DFT results

Cd₂SnGeBi₄ (space group #40); r²SCAN; E_form: 0.13 eV per atom
Na₂(NH₃)H₂ (space group #8); r²SCAN+rVV10; hole DOS effective mass: 1.6 m0; Nv at 300 K: 5.2e+19 cm⁻³; VB1–VB2 splitting: 2.25 eV